First-principles data

We ran r²SCAN on Ti5TaCo6 [Immm] and found that its partial DOS of Ti 3d states at EF per eV and Ti atom is 0.83, its partial DOS of Ta 5d states at EF per eV and Ta atom is 1.03 and its partial DOS of Co 3d states at EF per eV and Co atom is 0.23. When rubidium nickel uranium sulfide (RbNiU₂S₄) [#63] is calculated with r²SCAN, the magnitude of CQ(Ni) is 19.5 MHz and the highest ν_NQR(Ni) is 9.74 MHz.